DFT results

r2SCAN gives Zn2Au2O3 (P21/c) an enthalpy of formation of -0.9 eV/atom.
PBE0 gives a defect pair of a substitutional C impurity at the O site and a substitutional N impurity at the O site in alpha-quartz silicon(IV) oxide (P3_221) (remark: C_O–N_O(-1) has rearranged away from the named sites; C_O–N_O(-1) may not be converged) an E_bind (C_O⁰ + N_O⁻ → (C_O–N_O)⁻, positive means attraction) of 1.15 eV.
r2SCAN with HSE06 band edges gives the Zn vacancy in Zn4O(AsO4)2 (P2_1/c) (Wyckoff position 4e at (0.29, 0.74, 0.96)) a 300 K emission peak width (FWHM) for capture of a CBM electron by the -1 charge state of 0.51 eV.
r2SCAN with HSE06 band edges predicts that a H interstitial defect in K2Zr(BO3)2 (R-3m) (in the growth environment that most promotes this defect) has a formation energy at the VBM for charge state +1 of -0.95 eV and a formation energy at the VBM for charge state -1 of 5.57 eV.
r2SCAN predicts that alpha-mercury(I) molybdate has a calculated E_P at the smallest direct gap of 1.99 eV.
r2SCAN gives NbIr3In2 (P4/mmm) a bulk modulus K of 211 GPa.
r2SCAN gives CsTl2ZnF5 (I4/mcm) a Zn–F nearest-neighbor distance of 1.90 Å, a Tl–F nearest-neighbor distance of 2.67 Å and a Cs–F nearest-neighbor distance of 3.11 Å.
r2SCAN+rVV10 gives TaNi2Se2S (P21/m) (remark: metallic, and in good metals electrons carry most of the heat) a B/G of 1.85, a compressional wave velocity of 3.28 km s⁻¹, a transverse elastic wave velocity v_t of 1.84 km s⁻¹, a mean sound velocity v_m of 2.05 km s⁻¹, a θ_Debye of 230 K and a minimum lattice thermal conductivity κ_min of 0.55 W/m·K.
r2SCAN predicts that Y2N (I4_1/amd) has a lowest Γ-point phonon frequency excluding acoustic modes (imaginary reported as negative) of 129.8 cm^-1.
r2SCAN with HSE06 band edges predicts that antisite Al on the N sublattice in ordered Sc0.25Al0.75N (Cm) (crystallographic site 2a located at 0.3, 0, 0.29) has an unpaired electron count at charge +4 of 0.00, an unpaired electron count at charge 0 of 2, an unpaired electron count at charge -1 of 1 and an unpaired electron count at charge -2 of 0.00.
PBEsol predicts that Cu2GaInO4 (P-3m1) has a CBM effective mass of 0.46 m_0.
PBEsol gives Ta2NbSi6 (C222) an average volume per atom of 14 A^3/atom.
r2SCAN gives SrLa2HfO6 (R3) (remark: signs depend on the cell's orientation) a d11 coefficient of -1.9 pC/N, a d14 coefficient of -0.1 pC/N, a d15 coefficient of -7.2 pC/N, a d22 coefficient of -1.1 pC/N, a d31 coefficient of 0.6 pC/N and a d33 coefficient of -11.7 pC/N.
r2SCAN predicts that BaCe2MnS5 (I4/mcm) (remark: without LO-TO splitting) has a top zone-centre optical mode of 378 cm^-1.
r2SCAN predicts that Y2RhGa (P2_1/m) has a bulk modulus K of 80 GPa.
PBE0-1/3+SOC gives Al3PSb2 (Imm2) a calculated minimum vertical band gap of 2.629 eV.
r2SCAN gives a neutral As vacancy in Ga8SbAs7 (F-43m) (site 24g at 0.0 0.25 0.25, As-rich) a formation energy without structural relaxation of 3.88 eV and a change in net magnetic moment of 1 μB.
r2SCAN, with independent particles predicts that CaTlPb2 (P4_2/mmc) has a film extinction coefficient at 365 nm of 2.59 and a 365 nm refractive index (RI) of the film of 0.86.
r2SCAN predicts that amorphous Si63Mg37 oxide (remark: a learned potential made the glass) has a DC dielectric constant of 5.923.
PBEsol gives BeMgO2 (I-42d) an enthalpy of formation of -2.7 eV/atom.
LDA gives ordered PbS0.6Se0.4 (R-3m) (under uniaxial strain of -3% in the [0001] direction) an E_strained − E_unstrained of 3.787 meV/atom and a uniaxial stress (tension positive) of -1.482 GPa.
r2SCAN predicts that Co3RhSi8 (Pm-3m) has a D_calc of 5.339 g/cm^3, a ⟨d_NN⟩ of 2.319 Å, a lattice parameter along the a axis of 5.393 Å, an average nearest-neighbor distance around Co (CN = 8) of 2.310 Å and an average nearest-neighbor distance around Rh (CN = 8) of 2.414 Å.
r2SCAN predicts that Cu3Au4Al (I4/mmm) has a C11 of 218 GPa, a C12 of 96.7 GPa, a C13 of 154 GPa, a C33 of 154 GPa, a C44 of 70.7 GPa and a C66 of 7.9 GPa.
r2SCAN shifted to the HSE06 gap gives olivine-type NaEuGeO4 a direct absorption onset at α = 1 μm⁻¹ of 3.68 eV, a calculated E_onset − E_g of 0.13 eV, a direct absorption onset at α = 10 μm⁻¹ of 3.74 eV, a coefficient of direct absorption for 589 nm light of 0.00 per μm and an ideal solar cell efficiency for a 0.5 μm thick absorber with direct absorption only of 0.7 %.